Calculated properties

We ran r2SCAN+SOC on n-type conduction in Sr<sub>3</sub>B<sub>6</sub>O<sub>11</sub>F<sub>2</sub> (P2<sub>1</sub>) and found that its Seebeck coefficient (1e+18 cm⁻³ doping, 900 K) is -576 uV/K, its Seebeck coefficient (1e+19 cm⁻³ doping, 900 K) is -378 uV/K and its Seebeck coefficient (1e+20 cm⁻³ doping, 900 K) is -191 uV/K.

We ran HSE06+SOC on electrons in GaSiS3 (P-31m) and found that its Seebeck coefficient (1e+18 cm⁻³ doping, 900 K) is -687 uV/K, its Seebeck coefficient (1e+19 cm⁻³ doping, 900 K) is -489 uV/K, its Seebeck coefficient (1e+20 cm⁻³ doping, 900 K) is -294 uV/K and its Seebeck coefficient (1e+21 cm⁻³ doping, 900 K) is -121 uV/K.

When electrons in CsZn2(BO3)Cl2 (R32) is calculated with r2SCAN+SOC, the Seebeck coefficient (1e+18 cm⁻³ doping, 900 K) is -545 uV/K, the Seebeck coefficient (1e+19 cm⁻³ doping, 900 K) is -348 uV/K and the Seebeck coefficient (1e+20 cm⁻³ doping, 900 K) is -163 uV/K.

We ran r2SCAN+SOC on holes in Sr<sub>2</sub>BiAlS<sub>5</sub> (Cmc2<sub>1</sub>) and found that its Seebeck coefficient (1e+18 cm⁻³ doping, 900 K) is 731 uV/K, its Seebeck coefficient (1e+19 cm⁻³ doping, 900 K) is 533 uV/K, its Seebeck coefficient (1e+20 cm⁻³ doping, 900 K) is 335 uV/K and its Seebeck coefficient (1e+21 cm⁻³ doping, 900 K) is 140 uV/K.

When holes in AsTeSe (C2/m) is calculated with HSE06+SOC, the Seebeck coefficient (1e+18 cm⁻³ doping, 900 K) is 162 uV/K, the Seebeck coefficient (1e+19 cm⁻³ doping, 900 K) is 352 uV/K, the Seebeck coefficient (1e+20 cm⁻³ doping, 900 K) is 228 uV/K and the Seebeck coefficient (1e+21 cm⁻³ doping, 900 K) is 79 uV/K.

When holes in Cd3Te2S (P3m1) is calculated with HSE06+SOC, the Seebeck coefficient (1e+18 cm⁻³ doping, 900 K) is 389 uV/K, the Seebeck coefficient (1e+19 cm⁻³ doping, 900 K) is 339 uV/K, the Seebeck coefficient (1e+20 cm⁻³ doping, 900 K) is 159 uV/K and the Seebeck coefficient (1e+21 cm⁻³ doping, 900 K) is 83 uV/K.

When holes in ordered Ga<sub>0.2</sub>Al<sub>0.8</sub>P (Imm2) is calculated with r2SCAN+SOC, the Seebeck coefficient (1e+18 cm⁻³ doping, 900 K) is 721 uV/K, the Seebeck coefficient (1e+19 cm⁻³ doping, 900 K) is 522 uV/K, the Seebeck coefficient (1e+20 cm⁻³ doping, 900 K) is 326 uV/K and the Seebeck coefficient (1e+21 cm⁻³ doping, 900 K) is 143 uV/K.

When electrons in zabuyelite (Li2CO3) (C2/c) is calculated with r2SCAN+SOC, the Seebeck coefficient (1e+18 cm⁻³ doping, 900 K) is -741 uV/K, the Seebeck coefficient (1e+19 cm⁻³ doping, 900 K) is -543 uV/K, the Seebeck coefficient (1e+20 cm⁻³ doping, 900 K) is -345 uV/K and the Seebeck coefficient (1e+21 cm⁻³ doping, 900 K) is -155 uV/K.

When n-type conduction in In<sub>4</sub>B<sub>6</sub>O<sub>15</sub> (R3) is calculated with r2SCAN+SOC, the Seebeck coefficient (1e+18 cm⁻³ doping, 900 K) is -560 uV/K, the Seebeck coefficient (1e+19 cm⁻³ doping, 900 K) is -362 uV/K and the Seebeck coefficient (1e+20 cm⁻³ doping, 900 K) is -177 uV/K.

When holes in CsBaPS<sub>4</sub> (Pnma) is calculated with HSE06+SOC, the Seebeck coefficient (1e+18 cm⁻³ doping, 900 K) is 715 uV/K, the Seebeck coefficient (1e+19 cm⁻³ doping, 900 K) is 516 uV/K, the Seebeck coefficient (1e+20 cm⁻³ doping, 900 K) is 318 uV/K and the Seebeck coefficient (1e+21 cm⁻³ doping, 900 K) is 126 uV/K.

We ran r2SCAN+SOC on holes in ordered Sc<sub>0.25</sub>Ga<sub>0.75</sub>N (Cm) and found that its Seebeck coefficient (1e+18 cm⁻³ doping, 900 K) is 808 uV/K, its Seebeck coefficient (1e+19 cm⁻³ doping, 900 K) is 609 uV/K, its Seebeck coefficient (1e+20 cm⁻³ doping, 900 K) is 411 uV/K and its Seebeck coefficient (1e+21 cm⁻³ doping, 900 K) is 218 uV/K.

We ran r2SCAN+SOC on electrons in AgZnPS4 (Pna21) and found that its Seebeck coefficient (1e+18 cm⁻³ doping, 900 K) is -727 uV/K, its Seebeck coefficient (1e+19 cm⁻³ doping, 900 K) is -529 uV/K, its Seebeck coefficient (1e+20 cm⁻³ doping, 900 K) is -332 uV/K and its Seebeck coefficient (1e+21 cm⁻³ doping, 900 K) is -145 uV/K.

We ran r2SCAN+SOC on electrons in Ca4Sb2S (I-42d) (remark: The undoped crystal's own electrons and holes change the coefficient by 10 μV/K or more up to 10¹⁸ per cm³ at 900 K, and the second set's often at heavier doping and lower temperature too. Those values hang on the gap, and on giving electrons and holes the same relaxation time. r2SCAN usually makes a gap too narrow. HSE06 gives these bands a gap of 1.60 eV) and found that its Seebeck coefficient (1e+18 cm⁻³ doping, 900 K) is -777 uV/K, its Seebeck coefficient (1e+19 cm⁻³ doping, 900 K) is -588 uV/K, its Seebeck coefficient (1e+20 cm⁻³ doping, 900 K) is -392 uV/K and its Seebeck coefficient (1e+21 cm⁻³ doping, 900 K) is -202 uV/K.

We ran HSE06+SOC on holes in CdGaSbS (R3m) and found that its Seebeck coefficient (1e+18 cm⁻³ doping, 900 K) is 441 uV/K, its Seebeck coefficient (1e+19 cm⁻³ doping, 900 K) is 318 uV/K and its Seebeck coefficient (1e+20 cm⁻³ doping, 900 K) is 151 uV/K.

When holes in BaSrMgSb<sub>2</sub> (Cmc2<sub>1</sub>) is calculated with r2SCAN+SOC (remark: The undoped crystal's own electrons and holes change the coefficient by 10 μV/K or more up to 10¹⁸ per cm³ at 900 K, and the second set's often at heavier doping and lower temperature too. Those values hang on the gap, and on giving electrons and holes the same relaxation time. r2SCAN usually makes a gap too narrow. HSE06 gives these bands a gap of 0.86 eV), the Seebeck coefficient (1e+18 cm⁻³ doping, 900 K) is 307 uV/K, the Seebeck coefficient (1e+19 cm⁻³ doping, 900 K) is 385 uV/K, the Seebeck coefficient (1e+20 cm⁻³ doping, 900 K) is 210 uV/K and the Seebeck coefficient (1e+21 cm⁻³ doping, 900 K) is 72 uV/K.

When holes in Sr<sub>4</sub>Al<sub>6</sub>WO<sub>16</sub> (I-43m) is calculated with r2SCAN+SOC, the Seebeck coefficient (1e+18 cm⁻³ doping, 900 K) is 724 uV/K, the Seebeck coefficient (1e+19 cm⁻³ doping, 900 K) is 525 uV/K, the Seebeck coefficient (1e+20 cm⁻³ doping, 900 K) is 328 uV/K and the Seebeck coefficient (1e+21 cm⁻³ doping, 900 K) is 144 uV/K.

When n-type conduction in SbS<sub>2</sub> (C2/m) is calculated with HSE06+SOC, the Seebeck coefficient (1e+18 cm⁻³ doping, 900 K) is -640 uV/K, the Seebeck coefficient (1e+19 cm⁻³ doping, 900 K) is -441 uV/K, the Seebeck coefficient (1e+20 cm⁻³ doping, 900 K) is -245 uV/K and the Seebeck coefficient (1e+21 cm⁻³ doping, 900 K) is -88 uV/K.

We ran r2SCAN+SOC on n-type conduction in SrCaHf<sub>2</sub>O<sub>6</sub> (Imm2) and found that its Seebeck coefficient (1e+18 cm⁻³ doping, 900 K) is -620 uV/K, its Seebeck coefficient (1e+19 cm⁻³ doping, 900 K) is -422 uV/K, its Seebeck coefficient (1e+20 cm⁻³ doping, 900 K) is -234 uV/K and its Seebeck coefficient (1e+21 cm⁻³ doping, 900 K) is -108 uV/K.

We ran r2SCAN+SOC on holes in ErAlGe (Cmcm) (remark: The undoped crystal's own electrons and holes change the coefficient by 10 μV/K or more up to 10²¹ per cm³ at 300 K, up to 10²¹ at 600 K and up to 10²¹ at 900 K, and the second set's often at heavier doping and lower temperature too. Those values hang on the overlap, and on giving electrons and holes the same relaxation time. r2SCAN can close a real gap) and found that its Seebeck coefficient (1e+18 cm⁻³ doping, 900 K) is 14 uV/K, its Seebeck coefficient (1e+19 cm⁻³ doping, 900 K) is 14 uV/K, its Seebeck coefficient (1e+20 cm⁻³ doping, 900 K) is 14 uV/K and its Seebeck coefficient (1e+21 cm⁻³ doping, 900 K) is 13 uV/K.

We ran HSE06+SOC on electrons in Ru3Al2Si3 (P-1) and found that its Seebeck coefficient (1e+18 cm⁻³ doping, 900 K) is 294 uV/K, its Seebeck coefficient (1e+19 cm⁻³ doping, 900 K) is -108 uV/K, its Seebeck coefficient (1e+20 cm⁻³ doping, 900 K) is -353 uV/K and its Seebeck coefficient (1e+21 cm⁻³ doping, 900 K) is -178 uV/K.

We ran HSE06+SOC on n-type conduction in K<sub>3</sub>B<sub>6</sub>O<sub>10</sub>Cl (R3m) and found that its Seebeck coefficient (1e+18 cm⁻³ doping, 900 K) is -557 uV/K, its Seebeck coefficient (1e+19 cm⁻³ doping, 900 K) is -360 uV/K and its Seebeck coefficient (1e+20 cm⁻³ doping, 900 K) is -175 uV/K.

We ran HSE06+SOC on holes in InNbB<sub>2</sub>O<sub>6</sub> (Pmn2<sub>1</sub>) and found that its Seebeck coefficient (1e+18 cm⁻³ doping, 900 K) is 734 uV/K, its Seebeck coefficient (1e+19 cm⁻³ doping, 900 K) is 536 uV/K, its Seebeck coefficient (1e+20 cm⁻³ doping, 900 K) is 339 uV/K and its Seebeck coefficient (1e+21 cm⁻³ doping, 900 K) is 153 uV/K.

We ran HSE06+SOC on electrons in NH4BePO4 (Pna21) and found that its Seebeck coefficient (1e+18 cm⁻³ doping, 900 K) is -557 uV/K, its Seebeck coefficient (1e+19 cm⁻³ doping, 900 K) is -360 uV/K and its Seebeck coefficient (1e+20 cm⁻³ doping, 900 K) is -175 uV/K.

When n-type conduction in Zn<sub>2</sub>InO<sub>2</sub>(PO<sub>4</sub>) (C2/c) is calculated with r2SCAN+SOC, the Seebeck coefficient (1e+18 cm⁻³ doping, 900 K) is -501 uV/K, the Seebeck coefficient (1e+19 cm⁻³ doping, 900 K) is -305 uV/K and the Seebeck coefficient (1e+20 cm⁻³ doping, 900 K) is -130 uV/K.

When holes in La<sub>2</sub>AlN<sub>3</sub> (C2/c) is calculated with r2SCAN+SOC, the Seebeck coefficient (1e+18 cm⁻³ doping, 900 K) is 793 uV/K, the Seebeck coefficient (1e+19 cm⁻³ doping, 900 K) is 594 uV/K, the Seebeck coefficient (1e+20 cm⁻³ doping, 900 K) is 397 uV/K and the Seebeck coefficient (1e+21 cm⁻³ doping, 900 K) is 207 uV/K.

We ran HSE06+SOC on holes in C<sub>3</sub>H<sub>4</sub>LiN<sub>7</sub>O (P-1) and found that its Seebeck coefficient (1e+18 cm⁻³ doping, 900 K) is 781 uV/K, its Seebeck coefficient (1e+19 cm⁻³ doping, 900 K) is 582 uV/K, its Seebeck coefficient (1e+20 cm⁻³ doping, 900 K) is 383 uV/K and its Seebeck coefficient (1e+21 cm⁻³ doping, 900 K) is 178 uV/K.

We ran r2SCAN+SOC on n-type conduction in CuGaTe<sub>2</sub> (R3m) (remark: The undoped crystal's own electrons and holes change the coefficient by 10 μV/K or more up to 10²⁰ per cm³ at 300 K, up to 10²⁰ at 600 K and up to 10²¹ at 900 K, and the second set's often at heavier doping and lower temperature too. Those values hang on the overlap, and on giving electrons and holes the same relaxation time. r2SCAN can close a real gap. HSE06 gives these bands no gap) and found that its Seebeck coefficient (1e+18 cm⁻³ doping, 900 K) is -52 uV/K, its Seebeck coefficient (1e+19 cm⁻³ doping, 900 K) is -53 uV/K, its Seebeck coefficient (1e+20 cm⁻³ doping, 900 K) is -60 uV/K and its Seebeck coefficient (1e+21 cm⁻³ doping, 900 K) is -75 uV/K.

We ran r2SCAN+SOC on holes in Ca2YBiO6 (R3) (remark: The holes are so heavy that they may hop rather than move in bands, which the calculation assumes) and found that its Seebeck coefficient (1e+18 cm⁻³ doping, 900 K) is 920 uV/K, its Seebeck coefficient (1e+19 cm⁻³ doping, 900 K) is 721 uV/K, its Seebeck coefficient (1e+20 cm⁻³ doping, 900 K) is 523 uV/K and its Seebeck coefficient (1e+21 cm⁻³ doping, 900 K) is 325 uV/K.

When holes in ErZnAsO (P4/nmm) is calculated with HSE06, the Seebeck coefficient (1e+18 cm⁻³ doping, 900 K) is 724 uV/K, the Seebeck coefficient (1e+19 cm⁻³ doping, 900 K) is 525 uV/K, the Seebeck coefficient (1e+20 cm⁻³ doping, 900 K) is 327 uV/K and the Seebeck coefficient (1e+21 cm⁻³ doping, 900 K) is 134 uV/K.

We ran HSE06+SOC on electrons in AgAuF4 (I4/mcm) and found that its Seebeck coefficient (1e+18 cm⁻³ doping, 900 K) is -805 uV/K, its Seebeck coefficient (1e+19 cm⁻³ doping, 900 K) is -607 uV/K, its Seebeck coefficient (1e+20 cm⁻³ doping, 900 K) is -409 uV/K and its Seebeck coefficient (1e+21 cm⁻³ doping, 900 K) is -217 uV/K.

We ran HSE06+SOC on holes in Sr<sub>2</sub>Zn(OH)<sub>6</sub> (P2<sub>1</sub>/c) and found that its Seebeck coefficient (1e+18 cm⁻³ doping, 900 K) is 785 uV/K, its Seebeck coefficient (1e+19 cm⁻³ doping, 900 K) is 587 uV/K, its Seebeck coefficient (1e+20 cm⁻³ doping, 900 K) is 388 uV/K and its Seebeck coefficient (1e+21 cm⁻³ doping, 900 K) is 188 uV/K.

We ran r2SCAN+SOC on holes in AgC6F5 (Cmcm) and found that its Seebeck coefficient (1e+18 cm⁻³ doping, 900 K) is 676 uV/K, its Seebeck coefficient (1e+19 cm⁻³ doping, 900 K) is 478 uV/K, its Seebeck coefficient (1e+20 cm⁻³ doping, 900 K) is 281 uV/K and its Seebeck coefficient (1e+21 cm⁻³ doping, 900 K) is 92 uV/K.